According to DFT-r2SCAN, Cs3Ca2CdF9 in P-3m1 has a ΔE_hull of 0.0 meV/atom, an E_coh of 4.42 eV/atom and a density of 4.62 g/cm^3.
According to DFT-r2SCAN, S on O's site next to Sn on Si's site in alpha-quartz SiO2 in P3221 (remark: S_O–Sn_Si(+3) may not be converged) has a trap level E_t − E_v (3+/+) of 0.12 eV.
According to DFT-r2SCAN, Ag6Au2Ga in C2/m has an avg. Bader charge (Ag) of 0.05 e, an avg. Bader charge (Au) of -0.43 e and an avg. Bader charge (Ga) of 0.53 e.
According to DFT-HSE06, Si migration by the interstitial mechanism in AlN in P63mc (wurtzite, charge +4) (remark: r2SCAN's barrier changed by +0.40 eV from the smaller supercell to the larger, so it may not be converged in the cell's size) has a 2D migration barrier in the (0 0 1) plane of 2.85 eV.
At the r2SCAN with spin–orbit coupling level, tetragonal Dy2 O2 Te1 in I4/mmm, #139 shows an intrinsic Seebeck coefficient at 900 K of 488 μV/K.
At the DFT-r2SCAN level, monoclinic Ag2 As1 Cr2 S6 in C2/m, #12 shows an EFG tensor eigenvalue V_zz for As of -2.87 ×10²¹ V/m², a (V_xx − V_yy)/V_zz at the As site of 0.18, a magnitude of the As quadrupole coupling constant of 21.6 MHz and a highest nuclear quadrupole resonance frequency of arsenic of 10.9 MHz.
At the r2SCAN+U+rVV10 level, orthorhombic Nb2 O7 V1 in Pnna, #52 shows a mean atomic volume of 11.3 Å^3/atom.
At the r2SCAN+rVV10 shifted to the HSE06 gap level, monoclinic Sb1 Sr1 Zn1 in C2/m, #12 shows a n(0) of 3.59, an electronic dielectric constant of 12.9, a real part of the complex refractive index at 589 nm of 4.34, a birefringence in the long-wavelength limit of 0.469, a birefringence (λ = 589 nm) of 0.755 and an energy at which direct absorption first reaches 1 per micrometre of 1.01 eV.